{"compound": "nickel molybdenum oxide (Ni2MoO4)", "space_group": "Fd-3m", "system": "start: r²SCAN", "method": "spin-polarised G0W0 from r2SCAN (with r2SCAN+U's spin-orbit coupling added)", "G0W0 quasiparticle band gap including spin-orbit coupling (r2SCAN starting point) [eV]": 1.27, "energy separation between spin-up and spin-down conduction band minima from single-shot GW on r2SCAN with SOC [eV]": 0.75, "E(lowest empty d) − E_CBM (G₀W₀/r²SCAN + SOC) [eV]": 0.00}